[r²SCAN with spin–orbit coupling] AlCdSbSe [R3m, #160] (remark: The undoped crystal's own electrons and holes change the coefficient by 10 μV/K or more up to 10¹⁸ per cm³ at 900 K, and the second set's often at heavier doping and lower temperature too. Those values hang on the gap, and on giving electrons and holes the same relaxation time. r2SCAN usually makes a gap too narrow. HSE06 gives these bands a gap of 1.06 eV): intrinsic S at 600 K = -276 μV K⁻¹, intrinsic S at 900 K = -214 μV K⁻¹
[r²SCAN with spin–orbit coupling] C54 Al₂Ru (remark: The undoped crystal's own electrons and holes change the coefficient by 10 μV/K or more up to 10¹⁸ per cm³ at 300 K, up to 10¹⁹ at 600 K and up to 10¹⁹ at 900 K, and the second set's often at heavier doping and lower temperature too. Those values hang on the gap, and on giving electrons and holes the same relaxation time. HSE06 gives these bands a gap of 0.58 eV): intrinsic S at 300 K = 202 μV K⁻¹, intrinsic S at 600 K = 110 μV K⁻¹, intrinsic S at 900 K = 74 μV K⁻¹
[r²SCAN with spin–orbit coupling] Al₂Ca₅Sb₆ [Pbam, #55] (remark: The undoped crystal's own electrons and holes change the coefficient by 10 μV/K or more up to 10¹⁹ per cm³ at 600 K and up to 10²⁰ at 900 K, and the second set's often at heavier doping and lower temperature too. Those values hang on the gap, and on giving electrons and holes the same relaxation time. r2SCAN usually makes a gap too narrow. HSE06 gives these bands a gap of 0.55 eV): intrinsic S at 300 K = -50 μV K⁻¹, intrinsic S at 900 K = 32 μV K⁻¹
[HSE06 with spin–orbit coupling] BiS2 [P21]: Seebeck coefficient along the maximum-conductivity direction at zero doping and T = 600 K = -293 μV K⁻¹, Seebeck coefficient along the maximum-conductivity direction at zero doping and T = 900 K = -318 μV K⁻¹, Seebeck coefficient S of the undoped material at 600 K along the axis of second-highest conductivity = -384 μV K⁻¹, Seebeck coefficient S of the undoped material at 900 K along the axis of second-highest conductivity = -240 μV K⁻¹, intrinsic Seebeck coefficient along the least conductive principal axis at 600 K = 187 μV K⁻¹, intrinsic Seebeck coefficient along the least conductive principal axis at 900 K = 116 μV K⁻¹
[r²SCAN with spin–orbit coupling] In₂GeS₄ [Pnma, #62] (remark: The undoped crystal's own electrons and holes change the coefficient by 10 μV/K or more up to 10¹⁸ per cm³ at 900 K, and the second set's often at heavier doping and lower temperature too. Those values hang on the gap, and on giving electrons and holes the same relaxation time. r2SCAN usually makes a gap too narrow. HSE06 gives these bands a gap of 1.30 eV): thermoelectric power of the undoped crystal parallel to the a axis at 600 K = -750 μV K⁻¹, thermoelectric power of the undoped crystal parallel to the a axis at 900 K = -566 μV K⁻¹, intrinsic Seebeck coefficient along the b axis at 600 K = -249 μV K⁻¹, intrinsic Seebeck coefficient along the b axis at 900 K = -146 μV K⁻¹, undoped c-axis Seebeck coefficient at 600 K = -538 μV K⁻¹, undoped c-axis Seebeck coefficient at 900 K = -448 μV K⁻¹
[r²SCAN with spin–orbit coupling] HfTi2Ni4Sb4 [I-42m] (remark: The undoped crystal's own electrons and holes change the coefficient by 10 μV/K or more up to 10¹⁸ per cm³ at 600 K and up to 10¹⁹ at 900 K, and the second set's often at heavier doping and lower temperature too. Those values, of which some even have their sign reversed, hang on the gap, and on giving electrons and holes the same relaxation time. HSE06 gives these bands a gap of 0.88 eV): intrinsic S at 600 K = -69 μV K⁻¹, intrinsic S at 900 K = -107 μV K⁻¹
[r²SCAN with spin–orbit coupling] WO₃ [Pbcm, #57]: intrinsic Seebeck coefficient along the b axis at 900 K = -460 μV K⁻¹, undoped c-axis Seebeck coefficient at 900 K = -711 μV K⁻¹
[r²SCAN with spin–orbit coupling] SrBiCuOSe2 [P21/m] (remark: The undoped crystal's own electrons and holes change the coefficient by 10 μV/K or more up to 10¹⁸ per cm³ at 600 K and up to 10¹⁹ at 900 K, and the second set's often at heavier doping and lower temperature too. Those values, of which some even have their sign reversed, hang on the gap, and on giving electrons and holes the same relaxation time. r2SCAN usually makes a gap too narrow. HSE06 gives these bands a gap of 1.40 eV): Seebeck coefficient along the maximum-conductivity direction at zero doping and T = 600 K = -534 μV K⁻¹, Seebeck coefficient along the maximum-conductivity direction at zero doping and T = 900 K = -362 μV K⁻¹, Seebeck coefficient S of the undoped material at 600 K along the axis of second-highest conductivity = -65 μV K⁻¹, Seebeck coefficient S of the undoped material at 900 K along the axis of second-highest conductivity = 11 μV K⁻¹, intrinsic Seebeck coefficient along the least conductive principal axis at 600 K = 478 μV K⁻¹, intrinsic Seebeck coefficient along the least conductive principal axis at 900 K = 452 μV K⁻¹
[r²SCAN with spin–orbit coupling] PdBa [Cmcm, #63] (remark: The undoped crystal's own electrons and holes change the coefficient by 10 μV/K or more up to 10²⁰ per cm³ at 300 K, up to 10²¹ at 600 K and up to 10²¹ at 900 K, and the second set's often at heavier doping and lower temperature too. Those values hang on the overlap, and on giving electrons and holes the same relaxation time): thermoelectric power of the undoped crystal parallel to the a axis at 300 K = 5 μV K⁻¹, thermoelectric power of the undoped crystal parallel to the a axis at 600 K = -8 μV K⁻¹, thermoelectric power of the undoped crystal parallel to the a axis at 900 K = -18 μV K⁻¹, intrinsic Seebeck coefficient along the b axis at 300 K = -11 μV K⁻¹, intrinsic Seebeck coefficient along the b axis at 600 K = -33 μV K⁻¹, intrinsic Seebeck coefficient along the b axis at 900 K = -52 μV K⁻¹
[HSE06 with spin–orbit coupling] ZrSiTe [P4/nmm]: thermoelectric power of the undoped crystal parallel to the a axis at 300 K = -4 μV K⁻¹, thermoelectric power of the undoped crystal parallel to the a axis at 900 K = -7 μV K⁻¹, undoped c-axis Seebeck coefficient at 300 K = -26 μV K⁻¹, undoped c-axis Seebeck coefficient at 600 K = -41 μV K⁻¹, undoped c-axis Seebeck coefficient at 900 K = -42 μV K⁻¹
[HSE06 with spin–orbit coupling] Ca3GaAs3 [Pnma]: intrinsic S at 600 K = -292 μV K⁻¹, intrinsic S at 900 K = -265 μV K⁻¹
[HSE06 with spin–orbit coupling] BaMg2P2 [P-3m1]: intrinsic S at 900 K = -304 μV K⁻¹
[r²SCAN with spin–orbit coupling] AgNb(PO4)2 [C2/m] (remark: The holes are so heavy that they may hop rather than move in bands, which the calculation assumes): intrinsic S at 900 K = -852 μV K⁻¹
[r²SCAN with spin–orbit coupling] Fe₄ThP₁₂ [Im-3, #204] (remark: The undoped crystal's own electrons and holes change the coefficient by 10 μV/K or more up to 10¹⁸ per cm³ at 900 K, and the second set's often at heavier doping and lower temperature too. Those values hang on the gap, and on giving electrons and holes the same relaxation time. r2SCAN usually makes a gap too narrow. HSE06 gives these bands a gap of 1.05 eV): intrinsic S at 600 K = 372 μV K⁻¹, intrinsic S at 900 K = 239 μV K⁻¹
[r²SCAN with spin–orbit coupling] Ga4GeSb2Se [I-42m] (remark: The undoped crystal's own electrons and holes change the coefficient by 10 μV/K or more up to 10¹⁹ per cm³ at 600 K and up to 10¹⁹ at 900 K, and the second set's often at heavier doping and lower temperature too. Those values, of which some even have their sign reversed, hang on the gap, and on giving electrons and holes the same relaxation time. r2SCAN usually makes a gap too narrow. HSE06 gives these bands a gap of 0.58 eV): intrinsic S at 300 K = -294 μV K⁻¹, intrinsic S at 600 K = -171 μV K⁻¹, intrinsic S at 900 K = -124 μV K⁻¹
[r²SCAN with spin–orbit coupling] RuNbP [Pnma, #62] (remark: The undoped crystal's own electrons and holes change the coefficient by 10 μV/K or more up to 10²¹ per cm³ at 300 K, up to 10²¹ at 600 K and up to 10²¹ at 900 K, and the second set's often at heavier doping and lower temperature too. Those values, of which some even have their sign reversed, hang on the overlap, and on giving electrons and holes the same relaxation time. r2SCAN can close a real gap. HSE06 gives these bands no gap): intrinsic S at 300 K = -4 μV K⁻¹, intrinsic S at 600 K = -9 μV K⁻¹, intrinsic S at 900 K = -10 μV K⁻¹
[r²SCAN with spin–orbit coupling] PtAgAsS₂ [Cmc2₁, #36] (remark: The undoped crystal's own electrons and holes change the coefficient by 10 μV/K or more up to 10¹⁸ per cm³ at 300 K, up to 10¹⁹ at 600 K and up to 10²⁰ at 900 K, and the second set's often at heavier doping and lower temperature too. Those values, of which some even have their sign reversed, hang on the gap, and on giving electrons and holes the same relaxation time. r2SCAN usually makes a gap too narrow. HSE06 gives these bands a gap of 0.69 eV): intrinsic S at 300 K = -128 μV K⁻¹, intrinsic S at 600 K = -102 μV K⁻¹, intrinsic S at 900 K = -99 μV K⁻¹
[r²SCAN with spin–orbit coupling] Al₅C₃N [P6₃mc, #186] (remark: The undoped crystal's own electrons and holes change the coefficient by 10 μV/K or more up to 10¹⁸ per cm³ at 900 K, and the second set's often at heavier doping and lower temperature too. Those values hang on the gap, and on giving electrons and holes the same relaxation time. r2SCAN usually makes a gap too narrow. HSE06 gives these bands a gap of 1.62 eV): thermoelectric power of the undoped crystal parallel to the a axis at 600 K = -649 μV K⁻¹, thermoelectric power of the undoped crystal parallel to the a axis at 900 K = -438 μV K⁻¹
[HSE06 with spin–orbit coupling] Bi₄As₂S₃ [P-3m1, #164]: thermoelectric power of the undoped crystal parallel to the a axis at 300 K = 98 μV K⁻¹, thermoelectric power of the undoped crystal parallel to the a axis at 600 K = 54 μV K⁻¹, undoped c-axis Seebeck coefficient at 300 K = -72 μV K⁻¹, undoped c-axis Seebeck coefficient at 600 K = 365 μV K⁻¹, undoped c-axis Seebeck coefficient at 900 K = 380 μV K⁻¹
[r²SCAN with spin–orbit coupling] Ag2CuPTe4 [I-4] (remark: The undoped crystal's own electrons and holes change the coefficient by 10 μV/K or more up to 10¹⁹ per cm³ at 300 K, up to 10²⁰ at 600 K and up to 10²⁰ at 900 K, and the second set's often at heavier doping and lower temperature too. Those values hang on the overlap, and on giving electrons and holes the same relaxation time. r2SCAN can close a real gap. HSE06 gives these bands a gap of 0.37 eV): intrinsic S at 300 K = -1 μV K⁻¹, intrinsic S at 600 K = 12 μV K⁻¹, intrinsic S at 900 K = 29 μV K⁻¹
[r²SCAN with spin–orbit coupling] La₆BO₆N₃ [Cmcm, #63] (remark: The undoped crystal's own electrons and holes change the coefficient by 10 μV/K or more up to 10¹⁸ per cm³ at 900 K, and the second set's often at heavier doping and lower temperature too. Those values hang on the gap, and on giving electrons and holes the same relaxation time. r2SCAN usually makes a gap too narrow. HSE06 gives these bands a gap of 2.02 eV): intrinsic S at 900 K = -534 μV K⁻¹
[r²SCAN with spin–orbit coupling] In₂TeSe [P-6m2, #187] (remark: The undoped crystal's own electrons and holes change the coefficient by 10 μV/K or more up to 10¹⁸ per cm³ at 600 K and up to 10¹⁹ at 900 K, and the second set's often at heavier doping and lower temperature too. Those values, of which some even have their sign reversed, hang on the gap, and on giving electrons and holes the same relaxation time. r2SCAN usually makes a gap too narrow. HSE06 gives these bands a gap of 0.59 eV): intrinsic S at 300 K = -180 μV K⁻¹, intrinsic S at 600 K = -109 μV K⁻¹, intrinsic S at 900 K = -83 μV K⁻¹
[r²SCAN with spin–orbit coupling] In₆S₇ [P2₁/m, #11] (remark: The undoped crystal's own electrons and holes change the coefficient by 10 μV/K or more up to 10¹⁸ per cm³ at 600 K and up to 10¹⁹ at 900 K, and the second set's often at heavier doping and lower temperature too. Those values, of which some even have their sign reversed, hang on the gap, and on giving electrons and holes the same relaxation time. r2SCAN usually makes a gap too narrow. HSE06 gives these bands a gap of 0.81 eV): intrinsic S at 300 K = -66 μV K⁻¹, intrinsic S at 600 K = -62 μV K⁻¹, intrinsic S at 900 K = -76 μV K⁻¹
[r²SCAN with spin–orbit coupling] Mo₂Sr₃N₆ [Imm2, #44] (remark: The undoped crystal's own electrons and holes change the coefficient by 10 μV/K or more up to 10¹⁸ per cm³ at 900 K, and the second set's often at heavier doping and lower temperature too. Those values hang on the gap, and on giving electrons and holes the same relaxation time. r2SCAN usually makes a gap too narrow. HSE06 gives these bands a gap of 2.00 eV): thermoelectric power of the undoped crystal parallel to the a axis at 900 K = -753 μV K⁻¹, intrinsic Seebeck coefficient along the b axis at 900 K = 292 μV K⁻¹, undoped c-axis Seebeck coefficient at 900 K = 410 μV K⁻¹